DFT-PBEsol run on SnPtO4 (space group P2/m) finished: m_h* (harmonic average over directions) = 1.877 m_e, G_Hill = 90.46 GPa, E_VRH = 234.9 GPa, Poisson's ratio (Hill) = 0.298, isotropic aggregate V_P = 5.872 km s⁻¹